[r2SCAN] TaNb₃W₃Mo [R3m], neutral Nb-on-W antisite defect (next to 1 Mo, 4 Nb, 3 Ta and 6 W), supercell size: 32 atoms: density of states within about 0.4 eV of the Fermi energy = 0.759 states/eV per atom
[PBEsol] WCu₃ [Immm]: cell volume per atom = 12.4 Å3/atom
[r²SCAN+D3(BJ)] BiSb₇O₄S₈ [I4mm]: cell volume per atom = 19.9 Å3/atom
[r²SCAN+rVV10] KNaZnS₂ [C2/c]: calculated Eg = 2.91 eV
[rMS-RPBEl] Zr₆C₂N [P-31m]: calculated Eg = 0.00 eV
[HSE06+D3] magnesium indium telluride [R-3m]: cell volume per atom = 32.3 Å3/atom
[r²SCAN+rVV10 with dielectric-dependent hybrid r²SCAN band edges] InGaP₂(100) [zincblende (110)]/SiGe(110) interface (remark: not checked against measurements): band offset VBM(InGaP₂) − VBM(SiGe) = -0.69 eV, band offset CBM(InGaP₂) − CBM(SiGe) = 0.19 eV
[r²SCAN+rVV10 shifted to the HSE06 gap] Cs₂Cu₂PaSe₄ [C2/m]: long-wavelength refractive index = 2.40, high-frequency dielectric constant = 5.75, index of refraction at 589 nm = 2.55, birefringence in the long-wavelength limit = 0.238, optical birefringence at 589 nm = 0.276, energy at which direct absorption first reaches 1 per micrometre = 2.05 eV